First-principles data

CdIn2Te2O10 (P4_2/mnm, no. 136); HSE06+D3; conventional cell volume 365.7 Å³; number of atoms in the cell 30
Mo3O5 (P-1, no. 2); HSE06; unit cell volume 346.2 Å³; number of atoms in the cell 32; volume per atom 10.82 Å³
Cd2Hg4Zn6Te3Se9 (Fmm2, no. 42); Stillinger-Weber (force field); volume of the unit cell 2562 Å³; number of atoms in the cell 96; volume per atom 26.69 Å³
CdHg5Te6 (P31m, no. 157); HSEsol; conventional cell volume 406.8 Å³; number of formula units Z 1; volume per atom 33.90 Å³
TiWAlC (P-3m1, no. 164); r2SCAN; unit cell volume (8 atoms) 107.3 Å³
In6As5P (P31m, no. 157); r2SCAN; unit cell volume 336.1 Å³; number of formula units Z 1
Mo3WSe8 (Cm); HSE06+D3; cell volume V 484.5 Å³; number of atoms in the cell 24
Ti4WC4 (I4/m, no. 87); PBEsol; conventional cell volume (Z = 2) 196.2 Å³
Y3Bi2O (P4/nmm, no. 129); r2SCAN; volume of the unit cell 306.1 Å³; number of atoms in the cell 12
Li4Cd2InVS8 (P2, no. 3); r2SCAN; unit cell volume (16 atoms) 358.1 Å³
TaNi6Sn (P4/mmm); MACE-MPA-0 (machine-learned potential); volume of the conventional unit cell (Z = 1) 101.0 Å³
GdMnRuGe2 (I-4m2, no. 119); PET-OMat-S (machine-learned potential); cell volume (Z = 2) 176.2 Å³; volume per atom 17.62 Å³
SiGe (P2_1, no. 4); PET-OMat-S (machine-learned potential); volume of the conventional unit cell 237.8 Å³; number of formula units Z 6
InAgO (Cmme, no. 67); PBEsol; volume of the conventional unit cell 215.9 Å³; number of formula units Z 4
SnGe2STe2 (P3m1); PET-MAD-S 1.6 (machine-learned potential); unit cell volume 164.4 Å³; number of formula units Z 1
Cs4NiPtAs4 (C2/m, no. 12); HSE06; unit cell volume 675.0 Å³; number of formula units Z 2
CuI2 (P4/mmm, no. 123); GFN1-xTB (tight binding); unit cell volume (Z = 1) 111.4 Å³; volume per atom 37.14 Å³
Cu3S2Se (R3m, no. 160); LDA; conventional cell volume (hexagonal axes, 18 atoms) 310.1 Å³
Y2FeRu3 (R-3m, no. 166); r2SCAN; unit cell volume (hexagonal axes, Z = 3) 313.6 Å³
Ga6N5P (P-6m2, no. 187); LDA; conventional cell volume 196.1 Å³; number of formula units Z 1
CaCd2 (Imma, no. 74); PBEsol; unit cell volume 303.2 Å³; number of formula units Z 4
SnSe2 (Fd-3m, no. 227); r2SCAN; unit cell volume 1308 Å³; number of atoms in the cell 48
Ag8Cu8Zn8Sn7WSe32 (I-4, no. 82); r2SCAN+rVV10; unit cell volume (128 atoms) 3089 Å³; volume per atom 24.13 Å³
PbSnS2 (R-3m, no. 166); vdW-DF-C09; unit cell volume (hexagonal axes, 24 atoms) 609.3 Å³